monolayer Sb2Te2Se stacked on monolayer PtS2 by r2SCAN+rVV10 with HSE06 band edges (remark: this method failed a lab check: barrier for holes) => valence band lineup (PtS2 measured from Sb2Te2Se) -1.502 eV
cubic antiperovskite Ca3PN by r2SCAN meta-GGA => ion-clamped dielectric constant 7.35, ionic contribution to the dielectric constant 34.4, refractive index n 2.71, optical birefringence 0.000, below-gap reflectance 0.213, electronic polarizability αe 16.8 Å³ per formula unit
Ti5InAl4 [P4/mmm] by r2SCAN meta-GGA => C_abs/V of a small sphere in water (400–700 nm) 17 μm²/μm³, C_abs/V of a small sphere in water (700–1350 nm) 6.9 μm²/μm³
monoclinic Hf2ZnO5 [No. 14] by r2SCAN meta-GGA => computed lowest direct bandgap 3.88 eV
LiNbO3-type ZnGeO3 [No. 161] by the Bethe-Salpeter equation (on r2SCAN's bands) => S1 exciton binding energy (BSE) 0.199 eV, singlet–triplet exchange splitting of the lowest exciton 16.0 meV, energy of the first non-dark singlet exciton relative to the lowest singlet 0.000 meV
monoclinic In2CuAsTe2 [No. 9], (010) surface by r2SCAN meta-GGA (remark: on (010), next to In and Te) => H2 dissociation barrier starting from the gas-phase molecule at the r2SCAN level 0.893 eV, ETS for H2 dissociation in r2SCAN 0.89 eV, r2SCAN dissociative adsorption energy of H2 (adjacent fragments) 0.63 eV
trigonal SnBi4S7 [No. 164] by r2SCAN+rVV10 => hole effective mass in the ab plane 1.4 mₑ, mh* (∥ c) 2.9 mₑ
rhombohedral Ga2In5N7 [No. 160] by DFT (PBEsol) => lowest Γ-point phonon frequency excluding acoustic modes (imaginary reported as negative) 40.91 1/cm, average lattice thermal conductivity at 300 K 47.00 W/m-K, basal-plane (⊥ c) lattice thermal conductivity at T = 300 K 53.12 W/m-K, c-axis component of the lattice thermal conductivity tensor at 300 K 34.77 W/m-K, lattice thermal conductivity (κxx + κyy + κzz)/3 at 300 K with one isotope per element 47.98 W/m-K
o'-P2O5 by r2SCAN+rVV10 => elastic stiffness C11 72.7 GPa, elastic stiffness C12 28.7 GPa, elastic stiffness C13 2.7 GPa, elastic stiffness C22 270 GPa, elastic stiffness C23 30.6 GPa, elastic stiffness C33 75.1 GPa
hexagonal YHBr2 [No. 194] by vdW-DF-C09 => lowest Γ-point phonon frequency excluding acoustic modes (imaginary reported as negative) 23.98 1/cm
orthorhombic HgSn3SeTe3 [No. 38] by PET-MAD-S 1.6 (machine-learned potential) => V/N 32.0 Å3/atom
rhombohedral Ir3LuSi7 [No. 167] by r2SCAN meta-GGA => αV/3 at 300 K (r2SCAN, full QHA) 6.7 ×10⁻⁶ K⁻¹, absolute ratio of negative- to positive-Grüneisen mode contributions to thermal expansion at 300 K, calculated with r²SCAN 0.00 %
monoclinic RbSbO2 [No. 15] by WC => computed Eg^dir 2.172 eV
monoclinic C4H4N8O2 [No. 14] by DFT-LDA => computed Eg^dir 2.307 eV
NiPd4Zn3 [P4/mmm] by r2SCAN meta-GGA => m(Ni) 0.71 μ_B
orthorhombic VOF2 [No. 44], ↑↓↑↓ spin order by rev-vdW-DF2 => mean distance to the closest neighbouring atom 1.801 Å
orthorhombic ZrAs2 [No. 62], hole transport by r2SCAN with spin–orbit coupling (remark: The undoped crystal's own electrons and holes change the coefficient by 10 μV/K or more up to 10²⁰ per cm³ at 300 K, up to 10²¹ at 600 K and up to 10²¹ at 900 K, and the second set's often at heavier doping and lower temperature too. Those values, of which some even have their sign reversed, hang on the overlap, and on giving electrons and holes the same relaxation time. r2SCAN can close a real gap. HSE06 gives these bands no gap) => thermopower at 300 K for a doping level of 1e+18 cm⁻³ -14 uV/K, thermopower at 300 K for a doping level of 1e+19 cm⁻³ -14 uV/K, thermopower at 300 K for a doping level of 1e+20 cm⁻³ -11 uV/K, thermopower at 300 K for a doping level of 1e+21 cm⁻³ 21 uV/K
hexagonal AlSb [No. 186], (11-20) surface by r2SCAN meta-GGA => VBM depth below vacuum 5.20 eV; vs observed: AlSb (phase not stated): surface ionisation energy = 5.22 eV (photothreshold)
schreibersite (Fe3P) by PBE0 => formation enthalpy -0.26 eV atom⁻¹; vs observed: formation enthalpy = -39 kcal/mol, or -0.423 eV/atom (298 K)
rhombohedral CoNi3CaO8 [No. 166] by r2SCAN+U => nearest-neighbour Ni–O distance 1.86 Å, nearest-neighbour Co–O distance 1.90 Å, nearest-neighbour Ca–O distance 2.38 Å
Ca2CrO4 [I4/mmm] by DFT-LDA (remark: doubtful: it includes the strain energy of another functional's geometry) => formation enthalpy -2.95 eV atom⁻¹
monoclinic Al2In2N3As [No. 6] by DFT (PBEsol) => D(E) averaged from about 0.4 eV below to about 0.4 eV above EF 0.141 states/eV per atom, maximum zone-centre vibrational frequency of the computational cell 621.8 1/cm
monoclinic CuLi5S3 [No. 15] by r2SCAN meta-GGA => nearest-neighbour Cu–S distance 2.38 Å, nearest-neighbour Li–S distance 2.41 Å
triclinic Al2CdSeTe3 [No. 1], +1.5% uniaxial strain parallel to [010] by r2SCAN meta-GGA (remark: without LO-TO splitting) => maximum zone-center phonon frequency (no LO-TO splitting) 346 1/cm